Calculated properties

InNiFrF6 (Imma) | r²SCAN+U | distance to the convex hull: 0.0 meV/atom | density: 5.50 g cm⁻³ | formation energy with SOC: -2.735 eV/atom
Ce2Tl3KSe6 (C2/m) | r²SCAN+rVV10 | distance to the convex hull: 55 meV/atom | cohesion energy: 4.02 eV/atom | density: 6.36 g cm⁻³ | formation energy with SOC: -1.250 eV/atom
NpAcSr2N4 (P2/m) | r2SCAN meta-GGA | distance to the convex hull: 55 meV/atom | cohesion energy: 5.05 eV/atom | density: 7.96 g cm⁻³ | formation energy with SOC: -1.239 eV/atom
NiMn2Ti3P6O24 (R3) | r²SCAN+U | distance to the convex hull: 12 meV/atom | density: 3.30 g cm⁻³
TbLa2K3Se6 (C2/m) | r²SCAN+rVV10 (remark: 4f levels left out) | distance to the convex hull: 5 meV/atom | density: 4.62 g cm⁻³
magnetoplumbite-type Al12PbO19 | r2SCAN meta-GGA | distance to the convex hull: 6 meV/atom | cohesion energy: 6.30 eV/atom | density: 4.68 g cm⁻³ | formation energy with SOC: -3.163 eV/atom [measured: density 4590 kg/m³]
TeOF2 (Pnna) | r²SCAN+rVV10 | distance to the convex hull: 115 meV/atom | cohesion energy: 3.53 eV/atom | density: 4.42 g cm⁻³ | formation energy with SOC: -1.735 eV/atom
AgIO3 (Pbca) | r²SCAN+rVV10 | distance to the convex hull: 0.0 meV/atom | cohesion energy: 3.00 eV/atom | density: 6.24 g cm⁻³ | formation energy with SOC: -0.353 eV/atom [measured: AgIO3 (Pca21): formation enthalpy -0.3547 eV/atom (298 K); AgIO3 (orthorhombic, Pca21): density 5.89 g/cm³]
VScO2Br2 (Pmm2) | r²SCAN+U+rVV10 | distance to the convex hull: 16 meV/atom | density: 4.17 g cm⁻³
CeRb2Cl6 (P-3m1) | r²SCAN+rVV10 | distance to the convex hull: 0.0 meV/atom | cohesion energy: 3.91 eV/atom | density: 3.26 g cm⁻³
hexagonal WSi2 | r2SCAN meta-GGA | distance to the convex hull: 72 meV/atom | cohesion energy: 6.01 eV/atom | density: 9.96 g cm⁻³ | formation energy with SOC: -0.212 eV/atom [measured: density 10.12 g/cm³ (CrSi2 type (C40), X-ray density); WSi2 (I4/mmm): formation enthalpy -94.1 kJ/mol, or -0.325 eV/atom (298 K)]
C16H16Au2Cl4CuN10 (C2/m) | r²SCAN+rVV10 | distance to the convex hull: 392 meV/atom | cohesion energy: 4.57 eV/atom | density: 2.45 g cm⁻³ | formation energy with SOC: 0.035 eV/atom
C4H8Cl2N8Zn (P-1) | r²SCAN+rVV10 | distance to the convex hull: 101 meV/atom | cohesion energy: 4.33 eV/atom | density: 1.90 g cm⁻³
NpZn2RbBr8 (R-3) | r²SCAN+rVV10 | distance to the convex hull: 54 meV/atom | cohesion energy: 3.20 eV/atom | density: 4.72 g cm⁻³ | formation energy with SOC: -1.428 eV/atom
Ir2CdSe4 (Fd-3m) | r2SCAN meta-GGA | distance to the convex hull: 11 meV/atom | cohesion energy: 4.11 eV/atom | density: 8.75 g cm⁻³ | formation energy with SOC: -0.474 eV/atom
Ta2Sr4O9 (P63/m) | r2SCAN meta-GGA | distance to the convex hull: 7 meV/atom | cohesion energy: 6.51 eV/atom | density: 6.04 g cm⁻³ | formation energy with SOC: -3.267 eV/atom
ZnTl3Li3Br8 (R-3m) | r²SCAN+rVV10 | distance to the convex hull: 65 meV/atom | cohesion energy: 2.92 eV/atom | density: 5.33 g cm⁻³ | formation energy with SOC: -1.190 eV/atom
beta-U2Na2O7 | r2SCAN meta-GGA | distance to the convex hull: 0.0 meV/atom | cohesion energy: 6.02 eV/atom | density: 6.57 g cm⁻³ | formation energy with SOC: -3.057 eV/atom [measured: U2Na2O7 (clarkeite, R-3m): density 6.39 g/cm³; U2Na2O7 (phase not stated): formation enthalpy -3203.8 kJ/mol, or -3.0187 eV/atom (powder, 298.15 K, solution calorimetry)]
PtRb2H4 (P42/mnm) | r2SCAN meta-GGA | distance to the convex hull: 0.0 meV/atom | cohesion energy: 2.84 eV/atom | density: 4.24 g cm⁻³ | formation energy with SOC: -0.471 eV/atom
C6H12O6 (P21) | r²SCAN+rVV10 | distance to the convex hull: 192 meV/atom | cohesion energy: 4.42 eV/atom | density: 1.69 g cm⁻³
Tc3Ba4O10 (I4/mmm) | r2SCAN meta-GGA | distance to the convex hull: 0.0 meV/atom | cohesion energy: 5.74 eV/atom | density: 6.94 g cm⁻³
Pb2KIO6 (P21/c) | r2SCAN meta-GGA | distance to the convex hull: 0.0 meV/atom | cohesion energy: 3.54 eV/atom | density: 6.93 g cm⁻³ | formation energy with SOC: -0.992 eV/atom
K3ErSc2Te6 (C2/m) | r²SCAN+rVV10 (remark: 4f levels left out) | distance to the convex hull: 3 meV/atom | density: 4.82 g cm⁻³ | formation energy with SOC: -1.520 eV/atom
Rb3USn2S6 (C2/m) | r²SCAN+rVV10 | distance to the convex hull: 5 meV/atom | cohesion energy: 4.08 eV/atom | density: 4.55 g cm⁻³ | formation energy with SOC: -1.262 eV/atom
CoCuNaF5 (P-1) | r²SCAN+U | distance to the convex hull: 39 meV/atom | density: 4.07 g cm⁻³
C10H12MnN2O6 (C2/c) | r²SCAN+rVV10 | distance to the convex hull: 132 meV/atom | cohesion energy: 4.94 eV/atom | density: 2.02 g cm⁻³
YEuSi2O7 (C2) | r2SCAN meta-GGA | distance to the convex hull: 10 meV/atom | cohesion energy: 6.56 eV/atom | density: 4.64 g cm⁻³
Ac2AlRhO6 (Fm-3m) | r2SCAN meta-GGA | distance to the convex hull: 8 meV/atom | cohesion energy: 6.28 eV/atom | density: 9.31 g cm⁻³ | formation energy with SOC: -2.964 eV/atom
PuULi2F8 (I-4) | r²SCAN+U | distance to the convex hull: 47 meV/atom | density: 6.67 g cm⁻³
CaPdF4 (P21/c) | r2SCAN meta-GGA | distance to the convex hull: 37 meV/atom | cohesion energy: 4.41 eV/atom | density: 4.54 g cm⁻³ [measured: CaPdF4 (KBrF4 type, I4/mcm): density 4.59 g/cm³ (pycnometry)]
okayamalite (Ca2SiB2O7) | r2SCAN meta-GGA | distance to the convex hull: 0.0 meV/atom | cohesion energy: 6.50 eV/atom | density: 3.31 g cm⁻³
KNpBr6 (C2/m) | r²SCAN+rVV10 | distance to the convex hull: 61 meV/atom | cohesion energy: 3.32 eV/atom | density: 4.36 g cm⁻³ | formation energy with SOC: -1.488 eV/atom